Computed values

Formula; Symmetry; Case; Functional; DOS within ~0.2 eV of E_F [states/eV per atom]
Ti2Ga3N5; Imm2; in the Sc2Ga3N5 lattice; HSE06 hybrid DFT; 0.168